DFT results

We ran r2SCAN on Ca2PtN2 (I4/mmm, #139) (at T = 600 K) and found that its lattice thermal conductivity within one 100 nm grain (a) is 2.8 W/(m K), its lattice thermal conductivity within one 100 nm grain (b) is 2.8 W/(m K) and its lattice thermal conductivity within one 100 nm grain (c) is 3.8 W/(m K).
We ran DD-PBE0 on HfCl2 (Cm) and found that its computed band gap is 1.32 eV.
We ran r²SCAN+rVV10 on HgP2 (C2/m, #12) and found that its formation energy is 0.03 eV/atom.
When GdFeCoSi2 (I-4m2, #119) is calculated with r2SCAN, the interband ε2 (0.5 eV) is 28, the interband ε2 (0.75 eV) is 37, the interband ε2 (1 eV) is 21, the interband ε2 (1.25 eV) is 18, the interband ε2 (1.5 eV) is 17 and the interband ε2 (2 eV) is 13.
We ran r2SCAN on IrGeP (Pmn2_1, #31) and found that its electronic permittivity is 19.8, its ionic permittivity is 9.26, its refractive index is 4.45, its birefringence is 0.702, its reflectance below the gap is 0.401 and its electronic polarisability is 9.83 Å³ per formula unit.
We ran PBEsol on Sr2LiCuP2 (Pmm2) (2 + 2 superlattice) and found that its volume is 20.9 Å³/atom.
We ran HSE06 on migration of the Cr interstitial in HfO2 (polar orthorhombic, neutral, unpaired electrons: 2) (remark: If the spin changes on the way, to 4 unpaired electrons, the barrier in r2SCAN could be as low as 1.75 eV; If the spin changes on the way, to 4 unpaired electrons, the barrier in HSE06 could be as low as 1.60 eV; this method missed its lab check) and found that its migration barrier (along [0 0 1]) is 2.28 eV.
When Sr2ZnBiSb (Cmc2_1, #36) is calculated with r²SCAN and r²SCAN+rVV10, the highest polar longitudinal frequency is 174 cm-1.
We ran r2SCAN on a (100) slab of MgZn2S3 (Imm2, #44) (outermost layer MgZn2S3, subsurface MgZn2S3) and found that its tensile surface stress averaged over directions is 0.2 N/m.
When P-6m2 InSe(0001) on P4/nmm BaHI(001) is calculated with r²SCAN+rVV10, the work of separation is 0.18 J/m², the shortest distance across is 3.78 Å and the interface dipole is 0.14 eV.
When Gd2CoSn4 (Amm2, #38) (double counting: fixed, bands: pbesol, kelvin: 600) is calculated with PBEsol+DMFT at 600 K with a fixed double counting, paramagnetic, the paramagnet's gap by DMFT is 0.0 eV, the mass enhancement by DMFT is 1.18, the electronic heat capacity coefficient γ by DMFT, per formula unit is 10.6 mJ/(mol K²), the paramagnet's largest lasting local moment along one axis by DMFT is 0.21 μB and the largest instantaneous local moment along one axis by DMFT is 1.37 μB.
We ran r²SCAN shifted to the HSE06 gap on Sc2WO6 (P321, #150) and found that its onset of direct absorption at 1 per μm is 4.67 eV, its computed onset above band gap is 0.12 eV, its onset of direct absorption at 10 per μm is 4.83 eV, its direct absorption at 589 nm is 0.00 per μm and its efficiency of an ideal solar cell 0.5 μm thick by direct absorption is 0.0 %.